Calculated properties

Ru2Co3 (Immm)
functional: GGA-PBEsol
remark: another spin order may be lower
magnetic moment: 4.13 μB per formula unit